DFT results

AM05 gives lithium ruthenium boride (LiRu₂B₂) (space group #127) a volume of the unit cell of 94.15 Å³ and a number of formula units Z of 2.